With DFT-r2SCAN, we obtain for layered perovskite La2Ti2O7 (space group P21) a stiffness matrix element C44 of 40.4 GPa, a stiffness matrix element C55 of 79.2 GPa, a stiffness matrix element C66 of 121 GPa, a stiffness matrix element C15 of 0.6 GPa, a stiffness matrix element C25 of 0.0 GPa and a stiffness matrix element C35 of 0.4 GPa. With DFT-r2SCAN, we obtain for VCoRuRh (space group Pmmm) a stiffness matrix element C44 of 189 GPa, a stiffness matrix element C55 of 176 GPa and a stiffness matrix element C66 of 181 GPa. With DFT-r2SCAN, we obtain for Na2GeS3 (space group P21/c) a stiffness matrix element C44 of 14.1 GPa, a stiffness matrix element C55 of 13.1 GPa, a stiffness matrix element C66 of 9.5 GPa, a stiffness matrix element C15 of 2.0 GPa, a stiffness matrix element C25 of -2.4 GPa and a stiffness matrix element C35 of -5.9 GPa. Calculations on CuP3O9 (space group Cc) with r2SCAN and HSE06 yield a stiffness matrix element C11 of 138 GPa, a stiffness matrix element C12 of 50.2 GPa, a stiffness matrix element C13 of 25.1 GPa, a stiffness matrix element C22 of 159 GPa, a stiffness matrix element C23 of 46.9 GPa and a stiffness matrix element C33 of 108 GPa. With r2SCAN+U, we obtain for double perovskite La2CoIrO6 a stiffness matrix element C44 of 75.4 GPa, a stiffness matrix element C55 of 36.1 GPa, a stiffness matrix element C66 of 34.9 GPa, a stiffness matrix element C15 of 4.6 GPa, a stiffness matrix element C25 of 11.7 GPa and a stiffness matrix element C35 of -2.5 GPa. With r2SCAN+rVV10, we obtain for orthorhombic BaI2 (space group Pnma) a stiffness matrix element C11 of 35.8 GPa, a stiffness matrix element C12 of 19.7 GPa, a stiffness matrix element C13 of 15.3 GPa, a stiffness matrix element C22 of 29.6 GPa, a stiffness matrix element C23 of 20.3 GPa and a stiffness matrix element C33 of 42.8 GPa. With DFT-r2SCAN, we obtain for Rh2ZnAl (space group Pmma) a stiffness matrix element C44 of 118 GPa, a stiffness matrix element C55 of 77.5 GPa and a stiffness matrix element C66 of 118 GPa. With DFT-r2SCAN, we obtain for Zr3Nb2Ir3 (space group P63/mcm) a stiffness matrix element C11 of 301 GPa, a stiffness matrix element C12 of 145 GPa, a stiffness matrix element C13 of 127 GPa, a stiffness matrix element C33 of 346 GPa and a stiffness matrix element C44 of 55.7 GPa. Calculations on ZnHfTeO6 (space group P-31c) with DFT-r2SCAN yield a stiffness matrix element C11 of 278 GPa, a stiffness matrix element C12 of 154 GPa, a stiffness matrix element C13 of 72.0 GPa, a stiffness matrix element C33 of 162 GPa, a stiffness matrix element C44 of 37.1 GPa and a stiffness matrix element C15 of -19.2 GPa. With r2SCAN+rVV10, we obtain for Sr2SnS4 (space group Cmmm) a stiffness matrix element C44 of 18.8 GPa, a stiffness matrix element C55 of 35.8 GPa and a stiffness matrix element C66 of 21.2 GPa. With DFT-r2SCAN, we obtain for MgGaAl14 (space group Amm2) a stiffness matrix element C44 of 34.9 GPa, a stiffness matrix element C55 of 17.5 GPa and a stiffness matrix element C66 of 18.3 GPa. Calculations on monoclinic Cu2SiS3 with DFT-r2SCAN yield a stiffness matrix element C44 of 32.9 GPa, a stiffness matrix element C55 of 30.1 GPa, a stiffness matrix element C66 of 39.0 GPa, a stiffness matrix element C15 of -2.5 GPa, a stiffness matrix element C25 of 0.7 GPa and a stiffness matrix element C35 of 0.9 GPa. With DFT-r2SCAN, we obtain for TmNiC2 (space group Amm2) a stiffness matrix element C44 of 147 GPa, a stiffness matrix element C55 of 96.0 GPa and a stiffness matrix element C66 of 88.8 GPa. With DFT-r2SCAN, we obtain for VNiP (space group P-62m) a stiffness matrix element C11 of 323 GPa, a stiffness matrix element C12 of 104 GPa, a stiffness matrix element C13 of 122 GPa, a stiffness matrix element C33 of 275 GPa and a stiffness matrix element C44 of 119 GPa. Calculations on CrVMoO7 (space group P-1) with r2SCAN+U yield a stiffness matrix element C44 of 24.0 GPa, a stiffness matrix element C55 of 21.9 GPa, a stiffness matrix element C66 of 24.4 GPa, a stiffness matrix element C14 of 4.7 GPa, a stiffness matrix element C15 of -18.1 GPa and a stiffness matrix element C16 of 2.7 GPa. With DFT-r2SCAN, we obtain for Pr2ZrS5 (space group Pnma) a stiffness matrix element C11 of 108 GPa, a stiffness matrix element C12 of 72.5 GPa, a stiffness matrix element C13 of 40.4 GPa, a stiffness matrix element C22 of 165 GPa, a stiffness matrix element C23 of 67.4 GPa and a stiffness matrix element C33 of 137 GPa. Calculations on BiVO4 (space group C2) with DFT-r2SCAN yield a stiffness matrix element C11 of 49.8 GPa, a stiffness matrix element C12 of 8.3 GPa, a stiffness matrix element C13 of 21.9 GPa, a stiffness matrix element C22 of 34.4 GPa, a stiffness matrix element C23 of 3.9 GPa and a stiffness matrix element C33 of 66.9 GPa. With r2SCAN+rVV10, we obtain for K2CuSb (space group Cmcm) a stiffness matrix element C11 of 43.4 GPa, a stiffness matrix element C12 of 10.3 GPa, a stiffness matrix element C13 of 6.7 GPa, a stiffness matrix element C22 of 38.8 GPa, a stiffness matrix element C23 of 22.5 GPa and a stiffness matrix element C33 of 31.7 GPa. Calculations on Zr3Ti3Au2 (space group Pmm2) with DFT-r2SCAN yield a stiffness matrix element C44 of 55.1 GPa, a stiffness matrix element C55 of 52.0 GPa and a stiffness matrix element C66 of 54.6 GPa. Calculations on Hf4Fe2Sn5 (space group P2/m) with DFT-r2SCAN yield a stiffness matrix element C46 of 2.3 GPa. With r2SCAN+U and HSE06, we obtain for Na2MnGeO4 (space group Pc) a stiffness matrix element C46 of 0.0 GPa. Calculations on Zn13Al3 (space group Amm2) with DFT-r2SCAN yield a stiffness matrix element C44 of 15.9 GPa, a stiffness matrix element C55 of 11.8 GPa and a stiffness matrix element C66 of 2.7 GPa. With DFT-r2SCAN, we obtain for spinel CuIr2S4 a stiffness matrix element C11 of 191 GPa, a stiffness matrix element C12 of 91.8 GPa and a stiffness matrix element C44 of 51.0 GPa. With r2SCAN+rVV10, we obtain for C18H10Cl8CuF4N2S2 (space group P-1) a stiffness matrix element C11 of 17.6 GPa, a stiffness matrix element C12 of 7.8 GPa, a stiffness matrix element C13 of 9.7 GPa, a stiffness matrix element C22 of 22.1 GPa, a stiffness matrix element C23 of 8.7 GPa and a stiffness matrix element C33 of 33.1 GPa. With DFT-r2SCAN, we obtain for La7RhPt4 (space group Cm) a stiffness matrix element C11 of 87.4 GPa, a stiffness matrix element C12 of 50.9 GPa, a stiffness matrix element C13 of 42.0 GPa, a stiffness matrix element C22 of 91.5 GPa, a stiffness matrix element C23 of 40.0 GPa and a stiffness matrix element C33 of 79.9 GPa. Calculations on MnCoGe (space group P3m1) with DFT-r2SCAN yield a stiffness matrix element C11 of 270 GPa, a stiffness matrix element C12 of 125 GPa, a stiffness matrix element C13 of 69.0 GPa, a stiffness matrix element C33 of 169 GPa, a stiffness matrix element C44 of 45.3 GPa and a stiffness matrix element C14 of 3.6 GPa. Calculations on La2Y3Ga4 (space group P21/c) with DFT-r2SCAN yield a stiffness matrix element C11 of 98.3 GPa, a stiffness matrix element C12 of 49.4 GPa, a stiffness matrix element C13 of 37.5 GPa, a stiffness matrix element C22 of 95.8 GPa, a stiffness matrix element C23 of 40.3 GPa and a stiffness matrix element C33 of 91.3 GPa. Calculations on CaZn2(PO4)2 (space group P-1) with DFT-r2SCAN yield a stiffness matrix element C44 of 32.1 GPa, a stiffness matrix element C55 of 38.5 GPa, a stiffness matrix element C66 of 35.6 GPa, a stiffness matrix element C14 of -15.2 GPa, a stiffness matrix element C15 of -2.3 GPa and a stiffness matrix element C16 of -2.8 GPa. Calculations on Hf2S3 (space group Cc) with DFT-r2SCAN yield a stiffness matrix element C46 of 0.1 GPa. Calculations on Cu3Nb2O8 (space group P-1) with DFT-r2SCAN yield a stiffness matrix element C45 of -7.2 GPa, a stiffness matrix element C46 of 5.6 GPa and a stiffness matrix element C56 of -4.3 GPa. With DFT-r2SCAN, we obtain for CsCrP2S7 (space group C2) a stiffness matrix element C46 of -0.3 GPa. With DFT-r2SCAN, we obtain for antipovite (Cu5O2(PO4)2) a stiffness matrix element C24 of -40.9 GPa, a stiffness matrix element C25 of -13.0 GPa, a stiffness matrix element C26 of -59.7 GPa, a stiffness matrix element C34 of -25.3 GPa, a stiffness matrix element C35 of -42.0 GPa and a stiffness matrix element C36 of -5.4 GPa.